Simulation summary

formula	symmetry	case	functional	result
triclinic Rb2PbPu3O12	P-1	-	r2SCAN+U	principal EFG component Vzz at the Rb site 4.58 ×10²¹ V/m²; EFG asymmetry (Rb) 0.88; modulus of the rubidium nuclear quadrupole coupling e²Qq/h 14.8 MHz; highest zero-field quadrupole resonance frequency of the Rb nuclei 8.29 MHz; principal EFG component Vzz at the Pb site -14.6 ×10²¹ V/m²; EFG asymmetry (Pb) 0.16
tetragonal CeMgSbN	P4/nmm	-	r2SCAN shifted to the HSE06 gap	no(589 nm) 3.47; refractive index n in the crystallographic c direction at λ = 589 nm 4.51
tetragonal FrInO2	I-42d	-2% uniaxial strain along [100]	DD-r2SCANH	calculated minimum direct energy gap 4.359 eV
Na2Sc2PaSe6	C2/m	-	r2SCAN+rVV10 shifted to the HSE06 gap	calculated absorption threshold measured from the band-gap energy 0.04 eV; direct absorption onset at α = 10 μm⁻¹ 3.98 eV; α_dir(589 nm) 8.2 per μm; η_max of an ideal 0.5 μm thick solar cell (direct transitions only) 23.3 %
rhombohedral NaIn2UI6	R3	-	r2SCAN+U	magnetisation μ0M 0.077 T
tetragonal CrRhIr	I4mm	-	DFT-r2SCAN	ħω_p (intraband, unscreened) 5.11 eV; plasmonic figure of merit −ε′/ε″ at 633 nm 0.33; opaque-surface solar absorptance α_sol 28 %; visible light transmittance of a 10 nm film 11 %; mean interband ε″ (800–2500 nm) 74
monoclinic VAl13	C2/m	-	DFT-r2SCAN	46 component of the elastic stiffness tensor in Voigt notation 12.7 GPa
AlB2-type MgB2	P6/mmm	substitutional P impurity at the B site, 1 in 48	DFT-HSE06	N(E) within ~0.4 eV of EF 0.174 states/eV per atom
monoclinic NiPd2Cu2	C2/m	-	DFT-r2SCAN	46 component of the elastic stiffness tensor in Voigt notation -10.4 GPa
SrCu2(SeO3)2Cl2	P21	(101) surface, ending in CuCl over SeO, from the bulk band edges	DFT-r2SCAN	E_vac − E_CBM 5.08 eV
Fm-3m RbCl(110) on R-3m NaInS2(10-14)	-	-	r2SCAN+rVV10	work per unit area to separate the interface into two free surfaces 0.310 J m-2; shortest interatomic distance across the interface 2.84 Å; dipole-induced potential shift at the interface -1.06 eV
Ti5Mn4Fe	P4/mmm	(101) surface, 8.6 Å film	DFT-PBEsol	total magnetic moment per atom 0.43 μB/atom
triclinic ordered Ag2ZnSn0.5Ge0.5S4	P1	-	DFT (LDA)	electron band mass 0.11 mₑ
Al3P2As	P3m1	at 2 GPa	r2SCAN+D3(BJ)	calculated energy band gap 1.63 eV
monoclinic Ca4InSi	C2/c	-	DFT-r2SCAN	hyperbolic bandwidth 0.09 eV; mean interband ε″ (800–2500 nm) 30
MgCdSi2P4	I-4	-	DFT-r2SCAN	ΔEf -0.41 eV per atom